First-principles data

Fe5(PO4)2(P2O7)2 (space group P21) by r²SCAN+U shifted to the HSE06 gap → n∞ 1.79, high-frequency dielectric constant 3.20, n(589 nm) 1.83, double refraction at long wavelengths 0.034, birefringence at 589 nm 0.026, direct absorption onset at α = 1 μm⁻¹ 1.48 eV
Zn3Fe8GaO16 (space group Pm) by r²SCAN+U shifted to the HSE06 gap → n∞ 2.27, high-frequency dielectric constant 5.15, n(589 nm) 2.32, double refraction at long wavelengths 0.100, birefringence at 589 nm 0.165, direct absorption onset at α = 1 μm⁻¹ 1.11 eV
orthorhombic In1 Te3 Y1 Zn1 (space group Cmcm) by r²SCAN+rVV10 shifted to the HSE06 gap → n∞ 3.16, high-frequency dielectric constant 10.0, n(589 nm) 3.79, double refraction at long wavelengths 0.119, birefringence at 589 nm 0.319, direct absorption onset at α = 1 μm⁻¹ 1.88 eV
monoclinic K3 Se6 U1 V2 (space group C2/m) by r²SCAN+rVV10 shifted to the HSE06 gap → n∞ 2.78, high-frequency dielectric constant 7.70, double refraction at long wavelengths 0.629, birefringence at 589 nm 1.300, direct absorption onset at α = 1 μm⁻¹ 1.41 eV
monoclinic C12H6O4S4 (space group P2_1/c) by r²SCAN+rVV10 shifted to the HSE06 gap → n∞ 2.16, high-frequency dielectric constant 4.65, n(589 nm) 3.37, double refraction at long wavelengths 0.585, birefringence at 589 nm 2.622, direct absorption onset at α = 1 μm⁻¹ 1.95 eV
Cs2AgScBr6 (space group Fm-3m) by r²SCAN+rVV10 shifted to the HSE06 gap → n∞ 1.90, high-frequency dielectric constant 3.60, n(589 nm) 1.95, constringence 23, direct absorption onset at α = 1 μm⁻¹ 4.30 eV, calculated offset of the absorption onset above the band gap 0.17 eV
NaIBr3 (space group P-1) by r²SCAN+rVV10 shifted to the HSE06 gap → n∞ 2.37, high-frequency dielectric constant 5.60, n(589 nm) 2.73, double refraction at long wavelengths 1.012, birefringence at 589 nm 1.460, direct absorption onset at α = 1 μm⁻¹ 2.73 eV
rhombohedral Bi2 Ge2 Te5 (space group R3m) by r²SCAN+rVV10 shifted to the HSE06 gap → n∞ 5.61, high-frequency dielectric constant 31.5, n(589 nm) 6.20, double refraction at long wavelengths 0.281, birefringence at 589 nm 0.272, direct absorption onset at α = 1 μm⁻¹ 0.55 eV
C10H10Cl2N2 (space group C2/c) by r²SCAN+rVV10 shifted to the HSE06 gap → n∞ 1.87, high-frequency dielectric constant 3.49, n(589 nm) 1.95, double refraction at long wavelengths 0.394, birefringence at 589 nm 0.446, constringence 10
FrScF4 (space group Cmcm) by r²SCAN shifted to the HSE06 gap → n∞ 1.49, high-frequency dielectric constant 2.21, n(589 nm) 1.50, double refraction at long wavelengths 0.031, birefringence at 589 nm 0.033, constringence 81
FeMoO4 (space group P21/c) by r²SCAN+U shifted to the HSE06 gap → n∞ 2.15, high-frequency dielectric constant 4.61, n(589 nm) 2.26, double refraction at long wavelengths 0.048, birefringence at 589 nm 0.060, direct absorption onset at α = 1 μm⁻¹ 2.73 eV
cubic Ag3 Nb1 Te4 (space group P-43m) by r²SCAN+rVV10 shifted to the HSE06 gap → n∞ 2.86, high-frequency dielectric constant 8.15, n(589 nm) 3.55, direct absorption onset at α = 1 μm⁻¹ 2.24 eV, calculated offset of the absorption onset above the band gap 0.60 eV, direct absorption onset at α = 10 μm⁻¹ 2.38 eV
tetragonal Cl2 F2 In1 Rb1 (space group P4/mmm) by r²SCAN+rVV10 shifted to the HSE06 gap → n∞ 1.59, high-frequency dielectric constant 2.53, n(589 nm) 1.61, double refraction at long wavelengths 0.097, birefringence at 589 nm 0.107, constringence 47
monoclinic Ce1 O6 Pu1 Sr2 (space group P2_1/c) by r²SCAN shifted to the HSE06 gap → n∞ 2.03, high-frequency dielectric constant 4.13, n(589 nm) 2.10, double refraction at long wavelengths 0.023, birefringence at 589 nm 0.031, constringence 17
Sr2GaUO6 (space group P21/c) by r²SCAN+U shifted to the HSE06 gap → n∞ 1.98, high-frequency dielectric constant 3.91, n(589 nm) 2.01, double refraction at long wavelengths 0.012, birefringence at 589 nm 0.013, constringence 40
monoclinic As2 Eu1 Hf1 O8 (space group C2) by r²SCAN shifted to the HSE06 gap → n∞ 1.83, high-frequency dielectric constant 3.35, n(589 nm) 2.02, double refraction at long wavelengths 0.090, birefringence at 589 nm 0.189, direct absorption onset at α = 1 μm⁻¹ 2.25 eV